Computed values

a dielectric-dependent hybrid+SOC run on β-Al0.25Ga1.75O3–β-In0.25Ga1.75O3 heterointerface on β-In0.25Ga1.75O3(−201) finished: ΔEc (β-In0.25Ga1.75O3 relative to β-Al0.25Ga1.75O3) = -0.139 eV, computed energy gap of β-Al0.25Ga1.75O3 = 4.966 eV, computed energy gap of β-In0.25Ga1.75O3 = 4.757 eV
HSE06+SOC run on In0.3125Ga0.6875P/In0.5Ga0.5P on GaAs(001) finished: ΔEc (In0.5Ga0.5P relative to In0.3125Ga0.6875P) = -0.089 eV, ΔEv (In0.3125Ga0.6875P relative to In0.5Ga0.5P) = 0.069 eV, computed energy gap of In0.3125Ga0.6875P = 1.960 eV, computed energy gap of In0.5Ga0.5P = 1.940 eV